crystal & space group & case & method & Sommerfeld coefficient γ [mJ/(mol K²)] & measured \\
\hline
hexagonal NbCo$_2$ intermetallic & No. 194 & +0.8% biaxial strain in the (0001) plane & PBEsol+DMFT & 17.001 & unstrained NbCo2 (MgCu2 type, Fd-3m): Sommerfeld coefficient = 18.9 mJ/(mol K²) \\